PET-OMAD-S (machine-learned potential) gives Ta₂MoGa₂ (space group P4/mbm) a unit cell volume (10 atoms) of 157.3 Å³. PET-MAD-S 1.6+D3(BJ) (machine-learned potential) predicts that tetrachloromethane (space group Fdd2) has a volume of the conventional unit cell (40 atoms) of 1056 Å³ and a volume per atom of 26.41 Å³. GGA-PBEsol gives V3S4 (space group C2/m) a unit cell volume of 206.8 Å³, a number of atoms in the cell of 14 and a volume per atom of 14.77 Å³. r²SCAN gives ZrGe2Si3O12 (space group P1) a unit cell volume of 251.7 Å³ and a number of atoms in the cell of 18.